Calculated properties

r2SCAN, static, by perturbation theory gives tetragonal GaInMgSe4 in I-4 a maximum static SHG coefficient for parallel polarizations of 33.70 pm/V and a powder-averaged static SHG coefficient of 24.67 pm/V.